Calculated properties

BaSr2Ag3 (P4/mmm)
functional: r²SCAN
mean Bader basin volume (Ba): 30.0 Å³
mean Bader basin volume (Sr): 21.5 Å³
mean Bader basin volume (Ag): 37.7 Å³

Zr2Ni2InSb (Pm)
functional: r²SCAN
mean Bader basin volume (Zr): 15.2 Å³
mean Bader basin volume (Ni): 17.2 Å³
mean Bader basin volume (In): 23.1 Å³
mean Bader basin volume (Sb): 26.3 Å³

CrFeCoSi (F-43m)
functional: r²SCAN
mean Bader basin volume (Cr): 9.2 Å³
mean Bader basin volume (Fe): 11.3 Å³
mean Bader basin volume (Co): 11.0 Å³
mean Bader basin volume (Si): 11.7 Å³

NbV2Ga2 (C2/m)
functional: r²SCAN
mean Bader basin volume (Nb): 16.2 Å³
mean Bader basin volume (V): 12.3 Å³
mean Bader basin volume (Ga): 16.8 Å³

Fr4RhO5 (I4)
functional: r²SCAN
mean Bader basin volume (Fr): 37.7 Å³
mean Bader basin volume (Rh): 12.7 Å³
mean Bader basin volume (O): 16.3 Å³

C12H8ClFN4O7 (P-1)
functional: r2SCAN+rVV10
mean Bader basin volume (C): 9.4 Å³
mean Bader basin volume (H): 4.4 Å³
mean Bader basin volume (O): 15.4 Å³
mean Bader basin volume (N): 8.4 Å³
mean Bader basin volume (Cl): 30.8 Å³
mean Bader basin volume (F): 14.6 Å³

Ba2YMg2Bi4 (C2/m)
functional: r2SCAN+rVV10
mean Bader basin volume (Ba): 29.9 Å³
mean Bader basin volume (Y): 18.3 Å³
mean Bader basin volume (Mg): 8.0 Å³
mean Bader basin volume (Bi): 52.0 Å³

Ba2Sr2Mg3 (R-3m)
functional: r²SCAN
mean Bader basin volume (Ba): 38.2 Å³
mean Bader basin volume (Sr): 33.7 Å³
mean Bader basin volume (Mg): 56.6 Å³

Li2PdTeO6 (Pnn2)
functional: r²SCAN
mean Bader basin volume (Li): 2.9 Å³
mean Bader basin volume (Pd): 10.9 Å³
mean Bader basin volume (Te): 8.8 Å³
mean Bader basin volume (O): 13.0 Å³

Sr3BiS4 (I4/mmm)
functional: r2SCAN+rVV10
mean Bader basin volume (Sr): 18.8 Å³
mean Bader basin volume (Bi): 27.6 Å³
mean Bader basin volume (S): 32.8 Å³

Nb5P4 (I4/m)
functional: r²SCAN
mean Bader basin volume (Nb): 14.3 Å³
mean Bader basin volume (P): 22.4 Å³

Tl3La2PuTe6 (C2/m)
functional: r2SCAN+rVV10
mean Bader basin volume (Tl): 32.8 Å³
mean Bader basin volume (La): 23.8 Å³
mean Bader basin volume (Pu): 23.7 Å³
mean Bader basin volume (Te): 45.2 Å³

PdCu3Al2 (C2/m)
functional: r²SCAN
mean Bader basin volume (Pd): 22.2 Å³
mean Bader basin volume (Cu): 13.5 Å³
mean Bader basin volume (Al): 7.7 Å³

Ni4Pd2Pt3 (C2/m)
functional: r²SCAN
mean Bader basin volume (Ni): 10.6 Å³
mean Bader basin volume (Pd): 14.6 Å³
mean Bader basin volume (Pt): 16.2 Å³

CeIrPtSi2 (P4/nmm)
functional: r²SCAN
mean Bader basin volume (Ce): 18.8 Å³
mean Bader basin volume (Ir): 21.6 Å³
mean Bader basin volume (Pt): 23.9 Å³
mean Bader basin volume (Si): 11.3 Å³

SrAg2InF8 (P-1)
functional: r²SCAN
mean Bader basin volume (Ag): 16.7 Å³
mean Bader basin volume (Sr): 16.3 Å³
mean Bader basin volume (In): 11.2 Å³
mean Bader basin volume (F): 13.6 Å³

Au4In3Sb (Pmm2)
functional: r²SCAN
mean Bader basin volume (Au): 23.3 Å³
mean Bader basin volume (In): 18.9 Å³
mean Bader basin volume (Sb): 22.3 Å³

Rh2NiGa (P4/mmm)
functional: r²SCAN
mean Bader basin volume (Rh): 15.5 Å³
mean Bader basin volume (Ni): 10.4 Å³
mean Bader basin volume (Ga): 10.5 Å³

Pt4Ge2Bi3 (C2/m)
functional: r²SCAN
mean Bader basin volume (Pt): 21.9 Å³
mean Bader basin volume (Ge): 14.6 Å³
mean Bader basin volume (Bi): 24.9 Å³

KBaUO4 (I4mm)
functional: r2SCAN+U
mean Bader basin volume (K): 20.0 Å³
mean Bader basin volume (Ba): 26.3 Å³
mean Bader basin volume (U): 15.1 Å³
mean Bader basin volume (O): 16.7 Å³

Ta3Mn2Rh (P4/mmm)
functional: r²SCAN
mean Bader basin volume (Ta): 14.4 Å³
mean Bader basin volume (Mn): 13.5 Å³
mean Bader basin volume (Rh): 18.2 Å³